At the revPBE level, Ir2ZnB2 (I4/mmm) shows a cell volume of 114.7 Å³ and a number of atoms in the cell of 10.
At the r²SCAN level, hexagonal LaAu$_2$ (P6/mmm, hexagonal) shows a unit-cell volume of 72.87 Å³ and a number of atoms in the cell of 3.